formula, symmetry, method, remark, result
Zn2InPSe2, P3m1, r2SCAN+rVV10, -, cell volume V 141.5 Å³; number of atoms in the cell 6
cesium silver plutonium chloride Cs3Ag2PuCl8, C2/m, r2SCAN+U, -, cell volume V (28 atoms) 984.5 Å³; volume per atom 35.16 Å³
RhTeCl, P3m1, r2SCAN+rVV10, -, cell volume V (3 atoms) 69.93 Å³; volume per atom 23.31 Å³
intermetallic PdPtSn, P63/mmc, r2SCAN, -, cell volume V (Z = 2) 102.2 Å³; volume per atom 17.04 Å³
Ti2SbP, P63/mmc, r2SCAN, -, cell volume V 144.2 Å³; number of atoms in the cell 8
intermetallic LaMg4Cu2, Cmmm, r2SCAN, -, cell volume V (14 atoms) 302.4 Å³
intermetallic WTiRu6, P-6m2, HSE06, -, cell volume V 110.5 Å³; number of formula units Z 1
tin vanadium oxide SnV2O6, P42/mnm, r2SCAN, -, cell volume V (Z = 2) 189.5 Å³
aluminum ruthenium oxide AlRuO4, P21/c, r2SCAN, -, cell volume V 117.5 Å³; number of atoms in the cell 12
gadolinium iridium germanide Gd4Ir9Ge5, R-3m, PBE+U, -, cell volume V (hexagonal axes) 961.7 Å³; number of atoms in the cell 54
barium tin arsenide BaSnAs, P21/m, r2SCAN+SOC, -, cell volume V (Z = 2) 196.8 Å³
PtTeSe4, C2/m, r2SCAN+rVV10, -, cell volume V (12 atoms) 297.1 Å³
Mo2Ge, I4/mmm, BEEF-vdW, -, cell volume V 92.48 Å³; number of atoms in the cell 6
BeHg3Se2Te2, Cmm2, GAM, -, cell volume V 508.3 Å³; number of formula units Z 2
Sr2RhCdN, P4/mmm, MACE-MPA-0 (machine-learned potential), -, cell volume V 119.2 Å³; number of atoms in the cell 5
pyrochlore Tl2Rh2O7, -, r2SCAN, -, cell volume V 1045 Å³; number of atoms in the cell 88
orthorhombic FeGaO3, Pna21, r2SCAN+U, -, cell volume V 418.4 Å³; number of atoms in the cell 40
lead oxide PbO, Cmcm, HSE06+D3, -, cell volume V (Z = 4) 173.0 Å³
yttrium aluminum carbide YAl3C3, P63/mmc, HSE06, -, cell volume V (14 atoms) 174.0 Å³
rubidium dysprosium vanadium oxide Rb3DyV2O8, P-3m1, r2SCAN, -, cell volume V 244.4 Å³; number of formula units Z 1
tin chloride SnCl2, P-3m1, HSE06+D3, -, cell volume V 87.84 Å³; number of formula units Z 1; volume per atom 29.28 Å³
Au2HgSiTe4, I-42m, HSE06, -, cell volume V (16 atoms) 493.2 Å³
EuY2Sc2HfO8(O2)2, Cm, r2SCAN, -, cell volume V 429.5 Å³; number of formula units Z 2
CSe2, Cmce, optB88-vdW, doubtful: it relaxed to a cell whose proportions differ from the given one's by over 8%, cell volume V (Z = 4) 341.5 Å³